- MoNbLaKO6 [C2/m]: HSE06 unit cell volume 518.8 Å³, number of atoms in the cell 40
- FeNi2O4 [Fd-3m]: r²SCAN unit cell volume 549.9 Å³, number of atoms in the cell 56
- Ag3HfCl8 [C222]: r2SCAN+rVV10 unit cell volume (24 atoms) 595.0 Å³
- RuCo2Si2 [Fmmm]: r2SCAN+rVV10 unit cell volume 240.5 Å³, number of formula units Z 4
- TiTaSi2 [P21/m]: GGA-PBEsol unit cell volume 118.2 Å³, number of atoms in the cell 8
- Ag5GaAs [P4/mmm]: rVV10 unit cell volume 137.0 Å³, number of atoms in the cell 7, volume per atom 19.57 Å³
- AuCu3-type Pd3Y: HSEsol unit cell volume (4 atoms) 66.44 Å³
- chalcopyrite CuGaSe2 [I-42d]: r2SCAN+rVV10 unit cell volume (Z = 4) 344.8 Å³, volume per atom 21.55 Å³